First-principles data

Q: What does PBEsol give for Bi₃SbSeTe₅ [Cm, No. 8]?
A: The volume of the conventional unit cell (20 atoms) is 644.9 Å³.

Q: What does HSE06 give for YTlGeI₆ [P312, No. 149]?
A: The volume of the conventional unit cell (9 atoms) is 403.7 Å³ and the volume per atom is 44.86 Å³.

Q: What does PBEsol give for TaNbCN [R3m, No. 160]?
A: The volume of the conventional unit cell (hexagonal axes) is 129.8 Å³ and the number of atoms in the cell is 12.

Q: What does LDA give for BiSb [R3m, No. 160]?
A: The volume of the conventional unit cell (hexagonal axes) is 187.5 Å³ and the number of atoms in the cell is 6.

Q: What does r²SCAN give for BaAu5Sn2 [Immm]?
A: The volume of the conventional unit cell (16 atoms) is 376.6 Å³.

Task: estimate the r²SCAN result for BaSrMnWO₆ [F4̄3m, No. 216].
Answer: volume of the conventional unit cell 536.1 Å³ and number of atoms in the cell 40

Q: What does PBEsol give for Zr₂GeSiO₈ [P4̄m2, No. 115]?
A: The volume of the conventional unit cell (12 atoms) is 293.8 Å³ and the volume per atom is 24.48 Å³.

Q: What does PET-MAD-S 1.6 (machine-learned potential) give for Cu2Al2SeTe3 [C2]?
A: The volume of the conventional unit cell is 414.0 Å³, the number of atoms in the cell is 16 and the volume per atom is 25.87 Å³.